At the HSEsol level, cadmium silicon phosphide (I-42d) shows a magnetic moment of 0.00 μB/formula unit. According to PBEsol, VCo2 (P-3m1) (remark: another spin order may be lower) has a magnetic moment of 1.35 μB/formula unit.